DFT (r2SCAN) predicts that YZrZn₆ [P-6m2] (remark: elastically unstable) has an elastic constant (C11) of 95.4 GPa, an elastic constant (C12) of 104 GPa, an elastic constant (C13) of 70.1 GPa, an elastic constant (C33) of 168 GPa and an elastic constant (C44) of 48.4 GPa.
r²SCAN+rVV10 predicts that C (110) [Fd-3m] grown on NbFeSb (110) [F-43m] has a shortest distance across of 2.10 Å.
DFT (r2SCAN) predicts that Eu-151 Moessbauer spectrometry of Sr₂EuTl₃ [P4/mmm] has an isomer shift against EuF3 (Eu) of -8.7 mm/s, a quadrupole coupling (Eu) of 1.89 mm/s, a field gradient Vzz (Eu) of 1.50 ×10²¹ V/m² and a field gradient's asymmetry (Eu) of 0.02.
DFT (r2SCAN) gives Sr₂RhPdAl₆ [R-3m] an elastic constant (C11) of 144 GPa, an elastic constant (C12) of 43.8 GPa, an elastic constant (C13) of 50.9 GPa, an elastic constant (C33) of 128 GPa, an elastic constant (C44) of 50.0 GPa and an elastic constant (C14) of -14.5 GPa.